DFT-r2SCAN predicts that C1 Sb1 Ti2 (P63/mmc) has a net spin moment of 0.00 Bohr magnetons per atom.